HSE03 predicts that intermetallic Sc$_{3}$Co$_{2}$Ga [P4/mmm] (remark: doubtful) has a lowest q = 0 optical phonon frequency ν$_{opt}$ (minus sign if imaginary) of 116.7 cm-1.

PBEsol predicts that Sr$_{2}$RuH$_{6}$ (strontium ruthenium hydride) [Fm$\bar{3}$m] (+1% equibiaxial strain in (001)) has a lowest q = 0 optical phonon frequency ν$_{opt}$ (minus sign if imaginary) of 130.5 cm-1, a mean high-frequency relative permittivity of 4.440, a n$_{avg}$ (long-wavelength limit, mean over directions) of 2.107 and a n$_{e}$ − n$_{o}$ of -0.003.

PBEsol gives ordered BeS$_{0.2}$Te$_{0.8}$ [R3m] (+1% equibiaxial strain in (10$\bar{1}$0)) a lowest q = 0 optical phonon frequency ν$_{opt}$ (minus sign if imaginary) of 47.66 cm-1.

PBEsol gives YHfSbO$_{6}$ [P312] a lowest q = 0 optical phonon frequency ν$_{opt}$ (minus sign if imaginary) of 83.41 cm-1, a mean high-frequency relative permittivity of 4.214, a n$_{avg}$ (long-wavelength limit, mean over directions) of 2.053 and a n$_{e}$ − n$_{o}$ of -0.180.

B3LYP predicts that Sr$_{2}$LaTaO$_{6}$ (strontium lanthanum tantalum oxide) [R$\bar{3}$] has a lowest q = 0 optical phonon frequency ν$_{opt}$ (minus sign if imaginary) of 69.99 cm-1.

LDA predicts that I$_{2}$Br [C2] (+3% uniaxial strain parallel to [010]) has a lowest q = 0 optical phonon frequency ν$_{opt}$ (minus sign if imaginary) of 30.01 cm-1.

r2SCAN predicts that rubidium tellurate [I4/mmm] has a lowest q = 0 optical phonon frequency ν$_{opt}$ (minus sign if imaginary) of 99.18 cm-1, a mean phonon thermal conductivity κ$_{ph}$ at a temperature of 300 K of 5.484 W/mK, a phonon thermal conductivity κ$_{ph}$ in the plane normal to c at 300 K of 7.348 W/mK and an isotopically pure lattice thermal conductivity κ$_{pure}$ at 300 K, averaged over x, y and z of 5.519 W/mK.

PBEsol predicts that Ca$_{3}$MgPSbI$_{2}$ [Pm] (lattice parameters set to Ca$_{3}$MgPAsI$_{2}$ values) has a lowest q = 0 optical phonon frequency ν$_{opt}$ (minus sign if imaginary) of 47.41 cm-1.

PBEsol predicts that intermetallic Ru$_{5}$RhAl$_{6}$ [P4/mmm] has a lowest q = 0 optical phonon frequency ν$_{opt}$ (minus sign if imaginary) of 72.79 cm-1, a 300 K lattice-scattering resistivity in the basal plane of 7.917 μΩ-cm, a phonon-limited resistivity along the c axis at 300 K of 12.78 μΩ-cm, an electron-phonon coupling constant λ of 0.328 and an electron MFP at 300 K of 8.970 nm.

rVV10 gives Pb3SnS4 [Amm2] (+1.6% biaxial strain in the (001) plane, other dimensions held) a lowest q = 0 optical phonon frequency ν$_{opt}$ (minus sign if imaginary) of -64.66 cm-1.

r2SCAN+D3(BJ) gives Zr$_{2}$SnS$_{5}$Se [P3m1] a lowest q = 0 optical phonon frequency ν$_{opt}$ (minus sign if imaginary) of 23.28 cm-1.

HSE06 gives Hg<sub>2</sub>SSe<sub>4</sub>TeZn<sub>4</sub> [C2, No. 5] ([100]–[010] shear strain: +3.6%) a lowest q = 0 optical phonon frequency ν$_{opt}$ (minus sign if imaginary) of 24.78 cm-1.

MACE-MPA-0 (machine-learned potential) gives Heusler MnPd$_{2}$In a lowest q = 0 optical phonon frequency ν$_{opt}$ (minus sign if imaginary) of 111.4 cm-1.

PBEsol gives La4O [Pm-3m] (-2.4% biaxial strain in the (110) plane, other dimensions held) a lowest q = 0 optical phonon frequency ν$_{opt}$ (minus sign if imaginary) of 75.64 cm-1.

CHGNet 0.3.0+D3(BJ) (machine-learned potential) gives C$_{16}$H$_{20}$S$_{2}$ [P$\bar{1}$] (pressure: 2 GPa) a lowest q = 0 optical phonon frequency ν$_{opt}$ (minus sign if imaginary) of 41.21 cm-1.

PBEsol gives Al2PSb [P3m1] (+1.5% uniaxial strain along [11-20]) a lowest q = 0 optical phonon frequency ν$_{opt}$ (minus sign if imaginary) of 59.68 cm-1, a mean phonon thermal conductivity κ$_{ph}$ at a temperature of 300 K of 25.92 W/mK, a phonon thermal conductivity κ$_{ph}$ in the plane normal to c at 300 K of 29.55 W/mK, a c-axis lattice thermal conductivity at 300 K of 18.65 W/mK and an isotopically pure lattice thermal conductivity κ$_{pure}$ at 300 K, averaged over x, y and z of 26.33 W/mK.